Computed values

| compound | symmetry | system | theory | lattice thermal conductivity along the a axis within a single 100 nm grain [W/(m K)] | κ_L along b in a single 100 nm grain [W/(m K)] | c-axis lattice thermal conductivity of a single 100 nm grain [W/(m K)] |
|---|---|---|---|---|---|---|
| FeSn2(BO3)2 | C2/m | at 300 K | r²SCAN+U+rVV10 | 2.5 | 2.5 | 1.1 |
| rhombohedral NiO₆PbSr₃ | R3̄c | at T = 300 K | r²SCAN+U | 2.6 | 2.6 | 4.0 |
| wurtz-stannite Ag₂S₄SiZn | - | at T = 300 K | r2SCAN | 0.94 | 0.51 | 0.70 |
| tetragonal BaCa₂OSb₂Sr | I4mm | at T = 300 K | r²SCAN+rVV10 | 3.5 | 3.5 | 0.94 |
| orthorhombic Al₂As₆Sr₅ | Pbam | at T = 600 K | r²SCAN+rVV10 | 1.1 | 0.88 | 1.5 |
| hexagonal MgRb₆S₄ | P6₃mc | at T = 300 K | r²SCAN+rVV10 | 0.65 | 0.65 | 0.70 |
| monoclinic CsNbO₃ | P2₁/c | at T = 600 K | r2SCAN | 1.0 | 0.49 | 0.45 |
| trigonal CHo₂N₂O₂ | P3̄m1 | at T = 600 K | r2SCAN | 4.0 | 4.0 | 2.6 |
| monoclinic LaO₄Ta | C2/c | at T = 600 K | r2SCAN | 2.1 | 1.6 | 2.2 |
| orthorhombic GaO₄ScZn | Imma | at T = 600 K | r2SCAN | 4.1 | 4.5 | 3.9 |
| orthorhombic O₂V | Pnma | at T = 600 K | r²SCAN+U | 3.5 | 4.2 | 3.4 |
| rhombohedral Ni₅O₁₅Sr₆ | R32 | at T = 600 K | r²SCAN+U | 1.0 | 1.0 | 2.1 |
| CdSiN2 | I-42d | at 600 K | r2SCAN | 5.6 | 5.6 | 5.4 |
| orthorhombic CaO₆SnTi₂ | Amm2 | at T = 600 K | r2SCAN | 3.4 | 2.8 | 1.8 |
| orthorhombic Bi₂NiO₆ | Pnnm | at T = 600 K | r²SCAN+U | 2.9 | 6.0 | 3.1 |
| tetragonal BeCd₃Te₄ | I4̄2m | at T = 300 K | r²SCAN+rVV10 | 2.2 | 2.2 | 1.7 |